DFT results

Calculations on rock-salt cadmium(II) sulfide with r2SCAN yield a r2SCAN band gap at room temperature of 0.83 eV. In the lab, CdS (wurtzite, zincblende) shows a band gap of 2.42 eV (300 K, direct).